Calculated properties

Task: estimate the r2SCAN+rVV10 result for ZrNiGe (P-62m).
Answer: cell volume per atom 15.4 Å³ per atom

Task: estimate the r²SCAN result for the (111) surface of VMn (Pm-3m) (ending in half a plane of Mn over V).
Answer: mean of the two principal surface stresses (tension positive) 0.7 N/m

Task: estimate the r2SCAN+rVV10 result for chalcopyrite ZnSiSb<sub>2</sub>(110) surface (outermost layer ZnSiSb<sub>2</sub>, subsurface ZnSiSb<sub>2</sub>).
Answer: E<sub>surf</sub> 0.76 J/m2

Q: What does r2SCAN+rVV10 with HSE06 band edges give for the Li<sub>i</sub> defect in Pd<sub>3</sub>P<sub>2</sub>S<sub>8</sub> (P-3m1) (under the most favorable growth conditions for the defect) (remark: further charges may be stable)?
A: The defect formation energy of the +1 charge state for E<sub>F</sub> at the valence band edge is -0.46 eV.

Task: estimate the r²SCAN result for Ag3In(AsO4)2 (C2/m).
Answer: elastic stiffness constant C<sub>11</sub> 148 GPa, elastic stiffness constant C<sub>12</sub> 65.7 GPa, elastic stiffness constant C<sub>13</sub> 94.6 GPa, elastic stiffness constant C<sub>22</sub> 153 GPa, elastic stiffness constant C<sub>23</sub> 66.8 GPa and elastic stiffness constant C<sub>33</sub> 140 GPa

Task: estimate the r²SCAN result for Ba<sub>2</sub>Mg<sub>2</sub>As<sub>2</sub>O (C2/m).
Answer: avg. on-site spring constant k of Ba 62 N/m, avg. on-site spring constant k of Mg 123 N/m, avg. on-site spring constant k of As 97 N/m and avg. on-site spring constant k of O 113 N/m

Q: What does G0W0 from r2SCAN give for α-LiAlO2 (R-3m) (start: r²SCAN)?
A: The smallest direct quasiparticle gap from G0W0 on top of r2SCAN is 10.21 eV and the offset of the smallest direct gap above the band gap in G0W0 starting from r2SCAN is 0.11 eV.

Q: What does r2SCAN+U give for RaMoF<sub>5</sub> (P2<sub>1</sub>2<sub>1</sub>2<sub>1</sub>)?
A: The convex hull distance ΔE<sub>hull</sub> is 0.0 meV per atom, the ρ is 6.25 g/cm^3 and the formation energy per atom including spin-orbit coupling is -3.400 eV atom⁻¹.

Q: What does r²SCAN give for Rb<sub>2</sub>DyP<sub>5</sub>O<sub>15</sub> (Cc)?
A: The E<sub>form</sub> is -2.61 eV atom⁻¹.

Task: estimate the r2SCAN+rVV10 result for MgBeTe<sub>2</sub> (I-42d).
Answer: shear modulus 23 GPa and Young's modulus E 59 GPa

Task: estimate the r²SCAN result for Y<sub>3</sub>RhPt<sub>2</sub>In<sub>2</sub>Ge (Amm2).
Answer: density of states at the Fermi energy 0.57 per eV per atom

Q: What does r2SCAN+rVV10 give for a film of P4<sub>2</sub>/mbc SeO<sub>2</sub>(100) on I4<sub>1</sub>/amd ZrSiO<sub>4</sub>(110)?
A: The work per unit area to separate the interface into two free surfaces is 0.48 J/m2, the minimum distance across the interface d<sub>min</sub> is 2.30 angstrom and the interface dipole potential is -0.29 eV.

Task: estimate the rVV10 result for C<sub>4</sub>H<sub>5</sub>Cl<sub>3</sub>O<sub>3</sub> (P-1) (under 6 GPa pressure).
Answer: reciprocal of the direction-averaged inverse hole effective mass 2.905 m_0

Task: estimate the r²SCAN result for AgMnCrS<sub>4</sub> (Imma).
Answer: F<sub>vib</sub>(50 K) 42 meV per atom, F<sub>vib</sub>(100 K) 39 meV per atom, F<sub>vib</sub>(200 K) 25 meV per atom, F<sub>vib</sub>(298 K) 1 meV per atom, F<sub>vib</sub>(600 K) -113 meV per atom and F<sub>vib</sub>(1000 K) -322 meV per atom

Task: estimate the r2SCAN+rVV10 result for La<sub>4</sub>BiAs<sub>2</sub>P (P2/m).
Answer: colour parameter L* 63, a* coordinate in CIELAB color space 5, CIELAB b* -6 and C*<sub>ab</sub> 8

Q: What does r2SCAN+rVV10 give for CdGa<sub>4</sub>P<sub>4</sub>S(510) surface (Cm)?
A: The surface ionisation potential from a semi-local functional is 5.65 eV and the surface electron affinity at the semilocal level is 3.64 eV.

Q: What does r²SCAN give for the 99Ru Mössbauer effect in La<sub>2</sub>Ru<sub>2</sub>In (Immm)?
A: The Ru IS vs. Ru metal is 0.03 mm/s, the Ru quadrupole coupling constant is -0.08 mm/s, the V<sub>zz</sub> at the Ru nucleus is -0.99 ×10²¹ V/m² and the EFG asymmetry (Ru) is 0.36.

Task: estimate the r2SCAN with HSE06 band edges result for a Sn monovacancy (VSn) in monoclinic AgSnO5As (C2/c) (host decomposition products as atomic reservoirs).
Answer: energy of defect formation with the Fermi level at the gap centre 3.85 eV

Task: estimate the r2SCAN+U result for Y<sub>2</sub>MnCrO<sub>6</sub> (P2<sub>1</sub>/c).
Answer: largest phonon frequency in the Brillouin zone 679 cm^-1, highest long-wavelength LO phonon frequency ω<sub>LO</sub> 672 cm^-1, average phonon frequency ⟨ω⟩ 355 cm^-1, first-moment Debye temperature 680 K, largest frequency gap in the phonon band structure 0 cm^-1 and vibrational zero-point energy 65.9 meV per atom

Q: What does r²SCAN give for Sc2InAl (Cmmm)?
A: The V<sub>zz</sub> at the Sc nucleus is 0.79 ×10²¹ V/m², the EFG asymmetry (Sc) is 0.14, the Sc quadrupolar coupling magnitude is 4.18 MHz, the frequency of the uppermost Sc NQR line is 0.895 MHz, the V<sub>zz</sub> at the In nucleus is -12.6 ×10²¹ V/m² and the EFG asymmetry (In) is 0.21.

Task: estimate the r2SCAN+rVV10 result for HgInSI (P3m1).
Answer: distance between the nearest indium and sulfur atoms 2.55 angstrom, distance between the nearest mercury and indium atoms 2.66 angstrom and distance between the nearest mercury and iodine atoms 2.97 angstrom

Q: What does HSE06 give for Pt(SO<sub>4</sub>)<sub>2</sub> (P2<sub>1</sub>/c)?
A: The calculated energy band gap is 0.94 eV.

Q: What does r²SCAN give for a random alloy of Mg1.762Mn0.238Si (Fm-3m)?
A: The E<sub>form</sub> is -0.17 eV atom⁻¹.

Q: What does r2SCAN with spin–orbit coupling give for electrons in LiCaGaF6 (P-31c)?
A: The thermoelectric power at 600 K and a carrier density of 1e+18 cm⁻³ is -519 μV K⁻¹, the thermoelectric power at 600 K and a carrier density of 1e+19 cm⁻³ is -323 μV K⁻¹ and the thermoelectric power at 600 K and a carrier density of 1e+20 cm⁻³ is -146 μV K⁻¹.

Q: What does r²SCAN give for Ag2HgGeSe4 (I-42m)?
A: The E<sub>form</sub> is -0.25 eV atom⁻¹.

Task: estimate the r2SCAN+rVV10 result for BaLaO<sub>2</sub>Cl (P4mm).
Answer: electron DOS effective mass 0.57 m_0, electron effective density of states (Nc) at 300 K 1.1e+19 per cm³, spacing of the two lowest CBs 1.74 eV, hole effective mass 4.7 m_0, hole DOS effective mass 11 m_0 and effective density of states in the valence band at 300 K 8.8e+20 per cm³

Task: estimate the r²SCAN result for YTiGe (I4/mmm).
Answer: magnetic moment 0.61 Bohr magnetons per atom

Q: What does HSE06 with spin–orbit coupling give for holes in Rb2NaRhF6 (Fm-3m) (remark: The holes are so heavy that they may hop rather than move in bands, which the calculation assumes)?
A: The thermoelectric power at 300 K and a carrier density of 1e+18 cm⁻³ is 811 μV K⁻¹, the thermoelectric power at 300 K and a carrier density of 1e+19 cm⁻³ is 613 μV K⁻¹, the thermoelectric power at 300 K and a carrier density of 1e+20 cm⁻³ is 414 μV K⁻¹ and the thermoelectric power at 300 K and a carrier density of 1e+21 cm⁻³ is 212 μV K⁻¹.

Task: estimate the r²SCAN result for Ti<sub>3</sub>Zn (Pm-3m).
Answer: current spin polarisation (positive for majority spin) 0.00 %, minimum plasma energy ħω_p over all directions 2.49 eV, free-carrier plasma frequency along the direction where it is highest 2.49 eV, resistivity–mean free path product 18.2 10⁻¹⁶ Ω m², product of bulk resistivity and mean free path along the most favourable axis 18.2 10⁻¹⁶ Ω m² and product of bulk resistivity and mean free path along the least favourable axis 18.2 10⁻¹⁶ Ω m²

Q: What does r2SCAN+U give for Ba<sub>2</sub>NiOsO<sub>6</sub> (Fm-3m)?
A: The unscreened Drude plasma energy is 1.44 eV, the energy of the lowest-lying plasmon is 0.74 eV, the above-plasmon transparency window width is 1.75 eV, the opaque-surface solar absorptance α<sub>sol</sub> is 79 %, the daylight transmittance of a 10 nm film is 81 % and the ⟨ε<sub>2</sub>^inter⟩ (800–2500 nm) is 0.13.

Task: estimate the r²SCAN result for Fe2TiGa (P4/mmm).
Answer: convex hull distance ΔE<sub>hull</sub> 93 meV per atom, cohesive energy E<sub>c</sub> 4.41 eV atom⁻¹ and ρ 7.31 g/cm^3

Task: estimate the r2SCAN+U result for CaCuSiO4·H2O (P21/c).
Answer: antiferromagnetic ordering temperature 7.8 K, mean-field critical temperature 24 K, θ<sub>CW</sub> -24 K, energy width of the spin-wave spectrum 15 meV and maximum magnon velocity 5.1 km/s